Calculated properties

PBEsol, with HSE06's band energies run on LiAl₃SiSb₂ (space group #156), carriers: holes finished: hole mobility along the highest-mobility axis (full matrix elements) = 760 cm² V⁻¹ s⁻¹, in-plane hole mobility (ab plane of a tetragonal, trigonal or hexagonal crystal) = 760 cm² V⁻¹ s⁻¹, c-axis hole mobility (tetragonal, trigonal or hexagonal crystal) = 350 cm² V⁻¹ s⁻¹, weighted mobility of holes = 140 cm² V⁻¹ s⁻¹, momentum scattering time of holes = 130 fs, absolute value of the Seebeck coefficient S at p = 10¹⁸ cm⁻³ (p-type, same model) = 340 uV/K